{"formula": "Pd₄Al₃Si", "sg": "R3", "xc": "PET-MAD-S 1.6 (machine-learned potential)", "cell volume V (hexagonal axes) [Å³]": 341.6, "number of atoms in the cell": 24}